1. Mn4PtAl2B4O12 (#121): r2SCAN+U largest atom-resolved magnetic moment 4.04 μB, spontaneous magnetization 0.00 T, E(lowest non-FM order) − E(FM) -40 meV per magnetic atom
2. Ra2ThS4 (Pbam): r2SCAN+rVV10 m*_DOS (electrons) 0.75 m_0, electron effective density of states (Nc) at 300 K 1.6e+19 per cm³, splitting between the lowest and second-lowest conduction bands 0.26 eV, mh 2.5 m_0, valence-band density-of-states effective mass 4.2 m_0, effective density of states in the valence band at 300 K 2.1e+20 per cm³
3. C13H13BrO4S (#2): r2SCAN+rVV10 3p orbital population per S atom (occupied states) 2.8, occupied S 3p band centre relative to the VBM -4.98 eV, 4p orbital population per Br atom (occupied states) 5.1, occupied Br 4p band centre relative to the VBM -2.49 eV
4. SrCa3Rh (#221): r2SCAN reflectivity at 450 nm 47 %, reflectivity at 550 nm 51 %, reflectivity at 633 nm 54 %, reflectivity at 650 nm 55 %
5. amorphous Zn73Ga13Mg8W6 oxide: r2SCAN+rVV10 (remark: a learned potential made the glass) mass per unit volume 5.455 g/cc, tensile modulus 89.342 GPa, average number of nearest neighbors per cation 4.289, mean nearest-neighbour bond distance 1.960 Å, energy of formation ΔEf -1.791 eV per atom
6. Sc6SeO12 (#148): HSE06 calculated min. direct gap 4.55 eV, calculated band gap including spin-orbit coupling 4.55 eV
7. AlGaSb2(110) contacted by Pb: r2SCAN with HSE06 band edges (remark: this method failed a lab check: a barrier's change between two contacts on one III–V crystal; this method failed a lab check: a barrier's change between two nitrides or other such compounds on Si or Ge) ΦBn 0.67 eV, ΦBp 0.18 eV
8. SrCdO2 (#166): r2SCAN crystal density 6.431 g/cc, average nearest-neighbor distance 2.444 Å, lattice constant a 3.531 Å, lattice parameter c 16.65 Å, mean Sr-site bond distance (CN = 6) 2.512 Å